First-principles data

compound  symmetry  theory  result
PdErP  Pnma  r2SCAN meta-GGA  Drude plasma energy ħΩ_p 0.51 eV; root-mean-square Fermi velocity 3.42 ×10⁵ m/s; interconnect figure of merit ρλ 720 ×10⁻¹⁶ Ω m²; minimum plasma frequency 0.30 eV; highest plasma frequency ωp in any direction 0.71 eV; resistivity scaling figure of merit ρλ for the best axis 397 ×10⁻¹⁶ Ω m²
Zn2Pt4Zr3  C2/m  r2SCAN meta-GGA  Drude plasma energy ħΩ_p 2.97 eV; root-mean-square Fermi velocity 3.16 ×10⁵ m/s; interconnect figure of merit ρλ 18.7 ×10⁻¹⁶ Ω m²; minimum plasma frequency 2.62 eV; highest plasma frequency ωp in any direction 3.39 eV; resistivity scaling figure of merit ρλ for the best axis 14.8 ×10⁻¹⁶ Ω m²
Ba2LaAg3O6  P4/mmm  r2SCAN meta-GGA  Drude plasma energy ħΩ_p 3.13 eV; root-mean-square Fermi velocity 7.59 ×10⁵ m/s; interconnect figure of merit ρλ 39.4 ×10⁻¹⁶ Ω m²; minimum plasma frequency 0.31 eV; highest plasma frequency ωp in any direction 3.83 eV; resistivity scaling figure of merit ρλ for the best axis 26.4 ×10⁻¹⁶ Ω m²
Ru3MnTa2  P4/mmm  r2SCAN meta-GGA  Drude plasma energy ħΩ_p 2.76 eV; root-mean-square Fermi velocity 3.88 ×10⁵ m/s; interconnect figure of merit ρλ 26.5 ×10⁻¹⁶ Ω m²; minimum plasma frequency 1.58 eV; highest plasma frequency ωp in any direction 3.20 eV; resistivity scaling figure of merit ρλ for the best axis 19.6 ×10⁻¹⁶ Ω m²
Ga2Mn3Ho3Si  P-62m  r2SCAN meta-GGA  Drude plasma energy ħΩ_p 1.69 eV; root-mean-square Fermi velocity 2.04 ×10⁵ m/s; interconnect figure of merit ρλ 42.3 ×10⁻¹⁶ Ω m²; minimum plasma frequency 0.82 eV; highest plasma frequency ωp in any direction 2.69 eV; resistivity scaling figure of merit ρλ for the best axis 18.0 ×10⁻¹⁶ Ω m²
GaAgSr  Pnma  r2SCAN meta-GGA  Drude plasma energy ħΩ_p 3.26 eV; root-mean-square Fermi velocity 4.56 ×10⁵ m/s; interconnect figure of merit ρλ 23.0 ×10⁻¹⁶ Ω m²; minimum plasma frequency 2.84 eV; highest plasma frequency ωp in any direction 3.48 eV; resistivity scaling figure of merit ρλ for the best axis 20.8 ×10⁻¹⁶ Ω m²
Cu2Ir2Ce3Si4  Immm  r2SCAN meta-GGA  Drude plasma energy ħΩ_p 1.37 eV; root-mean-square Fermi velocity 1.37 ×10⁵ m/s; interconnect figure of merit ρλ 40.7 ×10⁻¹⁶ Ω m²; minimum plasma frequency 1.03 eV; highest plasma frequency ωp in any direction 1.54 eV; resistivity scaling figure of merit ρλ for the best axis 33.7 ×10⁻¹⁶ Ω m²
Rh5NiSe8  F-43m  r2SCAN meta-GGA  Drude plasma energy ħΩ_p 2.30 eV; root-mean-square Fermi velocity 2.47 ×10⁵ m/s; interconnect figure of merit ρλ 26.6 ×10⁻¹⁶ Ω m²